Calculated properties

Q: What does r²SCAN give for BiCuO<sub>2</sub> [P2<sub>1</sub>/m]?
A: The conventional cell volume is 129.1 Å³ and the number of atoms in the cell is 8.